compound	space group	method	result
Mg8ZnAl2	Immm	r²SCAN	bare Drude plasma energy 5.77 eV; minimum Drude plasma frequency over polarization directions 5.51 eV; lowest plasmon energy ħω_pl 11.83 eV; localized surface plasmon resonance quality factor −ε_1/ε_2 at 633 nm 1.1; solar absorptance of an opaque sample 21 %; daylight transmission at 10 nm thickness 12 %
Y2ZnPdO6	P21/c	r²SCAN	theoretical bandgap 1.82 eV